Simulation summary

With the Bethe-Salpeter equation (on r²SCAN's bands), we obtain for NbCsN2 (I-42d) a binding energy of the lowest singlet exciton by the Bethe-Salpeter equation of 0.150 eV, a height of the first bright exciton above the lowest singlet of 0.000 meV, a separation of the lowest singlet from the first that isn't dark of 0.000 meV, a total oscillator strength of the first bright exciton of 1.37 per nm³, a best-polarised oscillator strength of the first bright exciton of 2.1 per nm³ and a height of the lowest singlet exciton above the lowest triplet of 17.6 meV.
With the Bethe-Salpeter equation (on r²SCAN's bands), we obtain for Sn2SO4F2 (P2) a binding energy of the lowest singlet exciton by the Bethe-Salpeter equation of 0.589 eV, a height of the first bright exciton above the lowest singlet of 0.000 meV, a separation of the lowest singlet from the first that isn't dark of 0.000 meV, a total oscillator strength of the first bright exciton of 3.48 per nm³, a best-polarised oscillator strength of the first bright exciton of 10.5 per nm³ and a height of the lowest singlet exciton above the lowest triplet of 669.5 meV.
With the Bethe-Salpeter equation (on r²SCAN's bands), we obtain for CrAgRbO4 (Cmcm) a binding energy of the lowest singlet exciton by the Bethe-Salpeter equation of 0.807 eV, a height of the first bright exciton above the lowest singlet of 0.000 meV, a separation of the lowest singlet from the first that isn't dark of 0.000 meV, a total oscillator strength of the first bright exciton of 0.13 per nm³, a best-polarised oscillator strength of the first bright exciton of 0.4 per nm³ and a height of the lowest singlet exciton above the lowest triplet of 238.5 meV.
Calculations on ordered Rb0.25K0.75Br (Pm-3m) with the Bethe-Salpeter equation (on r²SCAN's bands) yield a binding energy of the lowest singlet exciton by the Bethe-Salpeter equation of 0.931 eV, a height of the first bright exciton above the lowest singlet of 0.000 meV, a separation of the lowest singlet from the first that isn't dark of 0.000 meV, a total oscillator strength of the first bright exciton of 7.72 per nm³, a best-polarised oscillator strength of the first bright exciton of 7.7 per nm³ and a height of the lowest singlet exciton above the lowest triplet of 141.3 meV.
With the Bethe-Salpeter equation (on r²SCAN's bands), we obtain for gamma-stannous fluoride (P41212) a binding energy of the lowest singlet exciton by the Bethe-Salpeter equation of 0.799 eV and a height of the lowest singlet exciton above the lowest triplet of 995.0 meV.
Calculations on W2Au3Rb7O8 (Cm) with the Bethe-Salpeter equation (on r²SCAN's bands) yield a binding energy of the lowest singlet exciton by the Bethe-Salpeter equation of 1.393 eV, a height of the first bright exciton above the lowest singlet of 348 meV, a separation of the lowest singlet from the first that isn't dark of 0.000 meV, a total oscillator strength of the first bright exciton of 0.58 per nm³, a best-polarised oscillator strength of the first bright exciton of 1.7 per nm³ and a height of the lowest singlet exciton above the lowest triplet of 621.4 meV.
Calculations on BaHf(BO3)2 (R-3c) (gap: HSE06) with the Bethe-Salpeter equation (on r²SCAN's bands) yield a binding energy of the lowest singlet exciton by the Bethe-Salpeter equation of 1.116 eV, a height of the first bright exciton above the lowest singlet of 436 meV and a height of the lowest singlet exciton above the lowest triplet of 51.1 meV.
Calculations on BiLuRa2O6 (Fm-3m) with the Bethe-Salpeter equation (on r²SCAN's bands) yield a binding energy of the lowest singlet exciton by the Bethe-Salpeter equation of 0.302 eV and a height of the first bright exciton above the lowest singlet of 159 meV.